First-principles data

FeMoO3 [R-3, No. 148], start: HSE06
functional: spin-polarised G₀W₀@HSE06
height of the lowest empty d state above the conduction band bottom from one-shot GW on top of HSE06: 0.00 eV